DFT results

* Cu2Ca2Te3 in C2/m, no. 12: r2SCAN meta-GGA theoretical density 5.23 g cm⁻³, decomposition energy (negative if stable) 32 meV atom⁻¹, cohesive energy of the solid 3.78 eV atom⁻¹, DOS(EF) 0.02 per eV per atom
* GaInO3 in Cmc21, no. 36: HSE06+D3 theoretical density 6.071 g cm⁻³, average nearest-neighbor distance 1.905 Å, cell length a 3.249 Å, b lattice parameter 15.19 Å, c 5.156 Å, average O-site bond length (first coordination sphere) 2.005 Å